DFT results

* NaBe4As3 (R-3m), neutral As vacancy (8-fold site), 32-atom cell, from the pure elements: r²SCAN E_form 2.94 eV